crystal	symmetry	functional	result
NaInP2Se6	Fdd2	r2SCAN meta-GGA	volume of the unit cell 2315 Å³; number of atoms in the cell 80
monoclinic molybdenum(IV) telluride	-	r2SCAN+D4	cell volume V 315.6 Å³; number of atoms in the cell 12; volume per atom 26.30 Å³